Computed values

compound  symmetry  method  remark  result
orthorhombic alpha-copper(I) thiocyanate  -  GGA-PBEsol  -  volume of the unit cell (32 atoms) 503.4 Å³
GaTiN$_{2}$  P2/m  r²SCAN  -  volume of the unit cell 106.6 Å³; number of atoms in the cell 8
W$_{3}$CP  Cmcm  SevenNet-l3i5 (machine-learned potential)  doubtful: it relaxed to a cell whose proportions differ from the given one's by over 8%  volume of the unit cell (Z = 4) 260.4 Å³
AgIn  Pm-3m  PET-OMat-S (machine-learned potential)  -  volume of the unit cell (Z = 1) 43.28 Å³
CuF$_{4}$  Cmce  r²SCAN  -  volume of the unit cell 231.8 Å³; number of formula units Z 4
Zr2Ru9AlC3  Pmmm  r²SCAN  -  volume of the unit cell (Z = 2) 397.2 Å³
θ-alumina  C2/m  GGA-PBEsol  -  volume of the unit cell (Z = 4) 188.6 Å³
LaRh$_{3}$As  I4mm  r²SCAN  -  volume of the unit cell (Z = 2) 182.2 Å³; volume per atom 18.22 Å³
Ba$_{2}$GaO$_{4}$  I4/mmm  GGA-PBEsol  -  volume of the unit cell (Z = 2) 209.2 Å³
Si$_{24}$H$_{56}$BiI$_{9}$N$_{4}$  P-1  HSE06  -  volume of the unit cell 2049 Å³; number of atoms in the cell 94; volume per atom 21.80 Å³
Ba$_{2}$OsBiO$_{6}$  R-3  r2SCAN+rVV10  not the ground state  volume of the unit cell (hexagonal axes, Z = 3) 456.8 Å³; volume per atom 15.23 Å³
wurtzite ZnS  P63mc  PBEsol+D3(BJ)  -  volume of the unit cell (Z = 2) 74.73 Å³; volume per atom 18.68 Å³